Simulation summary

At the r²SCAN level, VMnRu2 in #225 shows an electrons per atom (filled shells, V 3d) of 3.8, a band centre from the Fermi level (filled shells, V 3d) of -2.48 eV, an electrons per atom (filled shells, Mn 3d) of 5.5, a band centre from the Fermi level (filled shells, Mn 3d) of -2.85 eV, an electrons per atom (filled shells, Ru 4d) of 7.4 and a band centre from the Fermi level (filled shells, Ru 4d) of -2.91 eV.

According to r²SCAN, ZrTiSb in Pnma has an electrons per atom (filled shells, Zr 4d) of 3.3, a band centre from the Fermi level (filled shells, Zr 4d) of -2.01 eV, an electrons per atom (filled shells, Ti 3d) of 3.0, a band centre from the Fermi level (filled shells, Ti 3d) of -1.42 eV, an electrons per atom (filled shells, Sb 5s) of 1.5 and a band centre from the Fermi level (filled shells, Sb 5s) of -10.48 eV.

According to r²SCAN, SrMgIn6 in #123 has an electrons per atom (filled shells, In 5s) of 1.2, a band centre from the Fermi level (filled shells, In 5s) of -5.34 eV, an electrons per atom (filled shells, In 5p) of 2.2 and a band centre from the Fermi level (filled shells, In 5p) of -2.76 eV.

According to r2SCAN+rVV10, C16H14N4 in #2 has an electrons per atom (filled shells, C 2p) of 2.7, a band centre from the valence band top (filled shells, C 2p) of -5.62 eV, an electrons per atom (filled shells, H 1s) of 0.7, a band centre from the valence band top (filled shells, H 1s) of -6.83 eV, an electrons per atom (filled shells, N 2p) of 3.5 and a band centre from the valence band top (filled shells, N 2p) of -5.14 eV.

According to r²SCAN, MgPd3In3 in #166 has an electrons per atom (filled shells, Pd 4d) of 9.4, a band centre from the Fermi level (filled shells, Pd 4d) of -3.43 eV, an electrons per atom (filled shells, In 5s) of 1.1, a band centre from the Fermi level (filled shells, In 5s) of -6.28 eV, an electrons per atom (filled shells, In 5p) of 2.2 and a band centre from the Fermi level (filled shells, In 5p) of -3.35 eV.

At the r²SCAN level, CdUO4 in #65 shows an electrons per atom (filled shells, O 2p) of 4.7 and a band centre from the valence band top (filled shells, O 2p) of -2.11 eV.

According to r2SCAN+rVV10, SnP2O6 in #61 has an electrons per atom (filled shells, O 2p) of 4.9 and a band centre from the valence band top (filled shells, O 2p) of -4.06 eV.

According to r²SCAN, Ti6CuGa5 in #65 has an electrons per atom (filled shells, Ga 4p) of 2.5 and a band centre from the Fermi level (filled shells, Ga 4p) of -3.13 eV.

According to r2SCAN+rVV10, Pd4SnTe5 in #12 has an electrons per atom (filled shells, Te 5s) of 1.8, a band centre from the Fermi level (filled shells, Te 5s) of -11.32 eV, an electrons per atom (filled shells, Te 5p) of 4.1 and a band centre from the Fermi level (filled shells, Te 5p) of -2.89 eV.

According to r2SCAN+rVV10, Rb2GeCl4F2 in C2/m has an electrons per atom (filled shells, Rb 4p) of 6.0, a band centre from the valence band top (filled shells, Rb 4p) of -8.42 eV, an electrons per atom (filled shells, Ge 4s) of 0.9, a band centre from the valence band top (filled shells, Ge 4s) of -8.48 eV, an electrons per atom (filled shells, Ge 4p) of 1.0 and a band centre from the valence band top (filled shells, Ge 4p) of -4.17 eV.

According to r²SCAN, YCuSi3 in #10 has an electrons per atom (filled shells, Y 4d) of 2.3, a band centre from the Fermi level (filled shells, Y 4d) of -3.25 eV, an electrons per atom (filled shells, Cu 3d) of 9.7, a band centre from the Fermi level (filled shells, Cu 3d) of -4.76 eV, an electrons per atom (filled shells, Si 3p) of 2.9 and a band centre from the Fermi level (filled shells, Si 3p) of -4.24 eV.

At the r²SCAN level, GaPu3S6 in Cmc21 shows an electrons per atom (filled shells, S 3p) of 4.5 and a band centre from the valence band top (filled shells, S 3p) of -3.14 eV.

According to r²SCAN, EuGdAl3O7 in #4 has an electrons per atom (filled shells, Eu 5d) of 0.8, a band centre from the valence band top (filled shells, Eu 5d) of -6.42 eV, an electrons per atom (filled shells, Eu 4f) of 6.9, a band centre from the valence band top (filled shells, Eu 4f) of -0.08 eV, an electrons per atom (filled shells, Gd 5d) of 1.1 and a band centre from the valence band top (filled shells, Gd 5d) of -6.71 eV.

At the r²SCAN level, YbGa2 in #191 shows an electrons per atom (filled shells, Ga 4p) of 2.1 and a band centre from the Fermi level (filled shells, Ga 4p) of -2.95 eV.

According to r2SCAN+rVV10, RbLiTiTe3 in #11 has an electrons per atom (filled shells, Te 5p) of 4.8 and a band centre from the valence band top (filled shells, Te 5p) of -2.38 eV.

At the r²SCAN level, Au7In2SnBi2 in C2/m shows an electrons per atom (filled shells, Sn 5s) of 1.7, a band centre from the Fermi level (filled shells, Sn 5s) of -7.15 eV, an electrons per atom (filled shells, Sn 5p) of 2.8, a band centre from the Fermi level (filled shells, Sn 5p) of -4.06 eV, an electrons per atom (filled shells, Bi 6s) of 1.9 and a band centre from the Fermi level (filled shells, Bi 6s) of -10.94 eV.